Simulation summary

NaPrTe2 (Fd-3m), self-trapped hole
functional: r2SCAN+rVV10
remark: no self-trapped carrier was found
energy gain upon self-trapping: 0.00 eV

PtSi3P2 (P1), Pt vacancy, site 1a at 0 0 0, in the growth that favours it most
functional: r2SCAN with HSE06 band edges
defect formation energy at the valence band maximum (q = -4): 7.71 eV

TaNbVW (No. 216)
functional: DFT-r2SCAN
elastic stiffness C11: 311 GPa
elastic stiffness C12: 134 GPa
elastic stiffness C44: 67.8 GPa

SrIn₂CdCl₆ (No. 146)
functional: DFT-r2SCAN
volume per atom: 30.6 A^3/atom

FrCeCdTe3 (Cmcm)
functional: r2SCAN+rVV10
total magnetic moment per atom: 0.00 Bohr magnetons per atom

La₈YIn₂ (No. 71)
functional: DFT-r2SCAN
bulk modulus B: 32 GPa

ordered CuIn₀.₅Al₀.₅Te₂ (No. 82), holes in the valence band
functional: r2SCAN + spin-orbit coupling
remark: The undoped crystal's own electrons and holes change the coefficient by 10 μV/K or more up to 10¹⁸ per cm³ at 900 K, and the second set's often at heavier doping and lower temperature too. Those values hang on the gap, and on giving electrons and holes the same relaxation time. r2SCAN usually makes a gap too narrow. HSE06 gives these bands a gap of 1.34 eV
maximum power factor per unit relaxation time (PF/τ) at 300 K: 5.8 ×10¹⁰ W/(m K² s)
maximum power factor per unit relaxation time (PF/τ) at 600 K: 20 ×10¹⁰ W/(m K² s)
maximum power factor per unit relaxation time (PF/τ) at 900 K: 39 ×10¹⁰ W/(m K² s)

MoSTe/GaS bilayer
functional: r2SCAN+rVV10 with HSE06 band edges
remark: this method failed a lab check: barrier for holes
hole barrier from GaS into MoSTe: -2.07 eV